Hf2N (space group R-3m)
functional: r2SCAN
net magnetic moment: 0.00 μB per formula unit

monoclinic Cu1 Mg4 O5 (space group C2/m, #12)
functional: r2SCAN+U
magnetic moment: 0.00 μB per formula unit

B2 MnPd (space group Pm-3m)
functional: WC
remark: not the ground state
total magnetic moment: 4.36 μB per formula unit

monoclinic Ag1 F4 Pd1 (space group P21/c, #14)
functional: r2SCAN
total spin moment: 0.00 μB per formula unit

Cu20Ge3Si3 (space group R3m)
functional: r2SCAN
total spin moment: 0.00 μB per formula unit

MnB2O4 (space group P21/c)
functional: r2SCAN+U
magnetic moment: 0.00 μB/formula unit

trigonal Hf2 N4 Ti3 (space group P-3m1, #164)
functional: r2SCAN+rVV10
magnetic moment per formula unit: 0.00 μB

hexagonal Cs3 Sb1 (space group P63/mmc, #194)
functional: PBE
net moment per formula unit: 0.00 μB

rhombohedral Cs1 K1 Sb1 (space group R-3m, #166)
functional: r2SCAN
total magnetization per formula unit: 0.00 Bohr magnetons

LaMnBi (space group P21/m)
functional: r2SCAN+rVV10
magnetic moment: 0.00 μB/formula unit

orthorhombic As1 Cl2 Ga1 H2 (space group Imm2, #44)
functional: r2SCAN+D4
total spin moment per formula unit: 0.00 μB

rhombohedral Ca1 Cl1 Eu1 N1 (space group R3m, #160)
functional: r2SCAN
total spin moment per formula unit: 7.0 μB